DFT results

Task: estimate the r²SCAN+rVV10 result for Rh2Pd2ZnIn3 intermetallic (Pn-3m).
Answer: calculated band gap 0.0 eV